DFT results

r2SCAN run on Ti2O (dititanium monoxide) in P42/mnm, no. 136 finished: net magnetic moment = 0.00 μB per formula unit
PBE+U run on Mn3CdO7 in R-3, no. 148 (remark: another spin order may be lower) finished: net magnetic moment = 9.00 μB per formula unit
r2SCAN+rVV10 run on InCuNaCl6 in C2, no. 5 finished: net magnetic moment = 0.00 μB per formula unit
r2SCAN+U run on RuMnLi3O6 in C2, no. 5 finished: net magnetic moment = 0.00 μB per formula unit
r2SCAN+D4 run on SbAsTeSe2 in P1, no. 1 finished: net magnetic moment = 0.00 μB per formula unit
PBEsol run on SrPbC2O6 in R3m, no. 160 finished: net magnetic moment = 0.00 μB per formula unit
r2SCAN run on GaSnSbO6 in P42nm finished: net magnetic moment = 0.00 μB per formula unit
r2SCAN run on Zn2CoCs3F9 in P63/mmc, no. 194 (remark: another spin order may be lower) finished: net magnetic moment = 3.0 μB per formula unit
r2SCAN+rVV10 run on LiNiAl2 in Fm-3m finished: net magnetic moment = 0.00 μB per formula unit
LDA run on TiCsBr3 in P63/mmc, no. 194 (remark: other calculations of this phase find no net moment) finished: net magnetic moment = 1.32 μB per formula unit
PBEsol run on GaCo3Fe2 in P4/mmm, no. 123 (remark: another spin order may be lower) finished: net magnetic moment = 9.62 μB per formula unit
r2SCAN run on RhNiCo2Ru2 in Pmm2, no. 25 (remark: another spin order may be lower) finished: net magnetic moment = 5.01 μB per formula unit
PBE+D3(BJ) run on ZrVS2Se2 in P-3m1 (remark: another spin order may be lower) finished: net magnetic moment = 1.10 μB per formula unit
r2SCAN run on In2ScN3 in P3m1, no. 156 finished: net magnetic moment = 0.00 μB per formula unit
r2SCAN+rVV10 run on AgSbSe2 (silver antimony diselenide) in R-3m, no. 166 finished: net magnetic moment = 0.00 μB per formula unit
r2SCAN run on SrV3NSe4 in Pmmn finished: net magnetic moment = 0.00 μB per formula unit